DFT results

Crystal & Symmetry & Method & Result \\
\hline
RbCo2TeO6 & C2 & r²SCAN+rVV10 & cell volume (Z = 2) 303.8 Å³; volume per atom 15.19 Å³ \\
FeNiOF$_{3}$ & #38 & PBE & cell volume (Z = 2) 136.9 Å³; volume per atom 11.41 Å³ \\
PdPt3Ge2Si2 & Pm & MACE-MPA-0 (machine-learned potential) & cell volume 127.1 Å³; number of atoms in the cell 8 \\
V$_{7}$TiMnAg$_{7}$O$_{8}$F$_{32}$ & #1 & HSEsol & cell volume (56 atoms) 734.2 Å³; volume per atom 13.11 Å³ \\
B2 thallium bromide & - & optB86b-vdW & cell volume (Z = 1) 62.24 Å³; volume per atom 31.12 Å³ \\
AlInO$_{3}$ & #8 & SevenNet-l3i5+D3(BJ) (machine-learned potential) & cell volume 223.9 Å³; number of formula units Z 4; volume per atom 11.19 Å³ \\
spinel Rh$_{2}$MnO$_{4}$ & - & r²SCAN+U & cell volume (56 atoms) 644.0 Å³ \\
ZrBrCl & #62 & r²SCAN+rVV10 & cell volume (Z = 4) 289.0 Å³ \\
Y3InN2 & P63/mmc & optPBE-vdW & cell volume (Z = 2) 230.1 Å³; volume per atom 19.18 Å³ \\
Pt$_{3}$W & #223 & PBEsol & cell volume 123.5 Å³; number of atoms in the cell 8 \\
cupric oxide & #139 & HSE06 & cell volume 43.28 Å³; number of atoms in the cell 4 \\
MgGeSb$_{2}$ & #166 & PBEsol & cell volume (hexagonal axes) 292.2 Å³; number of formula units Z 3; volume per atom 24.35 Å³ \\
rhombohedral lanthanum oxyfluoride & - & r2SCAN & cell volume (hexagonal axes) 285.9 Å³; number of formula units Z 6 \\
TmTl3 & P4/mmm & r2SCAN & cell volume 223.8 Å³; number of atoms in the cell 8 \\
RuCd2 & P4/mmm & rSCAN & cell volume 63.83 Å³; number of formula units Z 1 \\
Ti2Nb2MoNi & P4mm & r2SCAN & cell volume 94.90 Å³; number of formula units Z 1 \\
ordered Mg$_{0.5}$Zn$_{0.5}$SnAs$_{2}$ & #82 & HSE06 & cell volume (16 atoms) 425.4 Å³ \\
Cr$_{3}$Zn$_{3}$O$_{8}$ & #166 & r²SCAN+U & cell volume (hexagonal axes, Z = 3) 435.1 Å³ \\
AlInPSb & #156 & PBEsol & cell volume 107.7 Å³; number of formula units Z 1 \\
Mo$_{5}$P$_{3}$S$_{2}$ & #187 & PBE & cell volume 145.7 Å³; number of formula units Z 1 \\
Tl$_{2}$SiSe$_{3}$ & #2 & r2SCAN & cell volume (12 atoms) 360.4 Å³ \\
InTe$_{2}$ & #62 & r²SCAN+rVV10 & cell volume 795.8 Å³; number of formula units Z 8 \\
BNbO$_{4}$ & #141 & PET-OMAD-S (machine-learned potential) & cell volume 212.3 Å³; number of atoms in the cell 24 \\
Ga$_{5}$N$_{3}$Se$_{2}$S & #25 & r2SCAN & cell volume 174.1 Å³; number of formula units Z 1 \\
ZnBaSeS & #10 & PBEsol & cell volume (Z = 2) 256.4 Å³ \\
GaZr$_{4}$PN$_{2}$ & #187 & r2SCAN & cell volume 125.5 Å³; number of formula units Z 1 \\
Li$_{3}$PSe$_{2}$S$_{2}$ & #42 & PBE & cell volume (32 atoms) 694.9 Å³ \\
BiV & #63 & r²SCAN+rVV10 & cell volume 182.5 Å³; number of formula units Z 4 \\
Fe$_{2}$La$_{2}$Na$_{2}$Cl$_{3}$ & #164 & PBE & cell volume (Z = 1) 210.7 Å³ \\
K$_{2}$Se$_{2}$O$_{7}$ & #15 & HSE06+D3 & cell volume 705.8 Å³; number of atoms in the cell 44 \\
Mo$_{5}$V$_{2}$Ta & #139 & HSE06 & cell volume 240.4 Å³; number of atoms in the cell 16 \\
GaCuNi$_{2}$ & #123 & WC & cell volume 45.43 Å³; number of atoms in the cell 4 \\